Calculated properties

compound, space group, functional, E(VB) − E(VB−1) [eV]
Cs2Ag2ThSe4, C2/m, r²SCAN+rVV10, 0.37